| Crystal | Symmetry | System | Method | Result |
|---|---|---|---|---|
| Ca2N5Ti3 | R-3m, No. 166 | double counting: following, bands: r2scan, kelvin: 600, wavelength: 5000 | r2SCAN+DMFT at 600 K with no U on the anions | paramagnetic gap from the DMFT optics calculation 0.0 eV; reflectance at a wavelength of 5000 nm from dynamical mean-field theory 81 %; optical absorption coefficient α at λ = 5000 nm (DMFT) 24.7 per μm; ∫σ_DMFT(ω)dω/∫σ_band(ω)dω for ħω below 0.5 eV 94 %; solar absorptance α_s of a planar surface (DMFT) 67 %; visible light transmittance of a 10 nm metal film (DMFT) 57 % |
| MnCo2Al4 | R-3m | u: 0.1, j: 0.0, double counting: fixed, kelvin: 600, wavelength: 365 | r2SCAN+DMFT at 600 K with U = 0.1 eV, J = 0 eV and a fixed double counting | paramagnetic gap from the DMFT optics calculation 0.0 eV; reflectance at a wavelength of 365 nm from dynamical mean-field theory 35 %; optical absorption coefficient α at λ = 365 nm (DMFT) 61.9 per μm; ∫σ_DMFT(ω)dω/∫σ_band(ω)dω for ħω below 0.5 eV 100 %; fraction of incident solar energy absorbed by the flat metal surface in DMFT 45 %; visible light transmittance of a 10 nm metal film (DMFT) 36 % |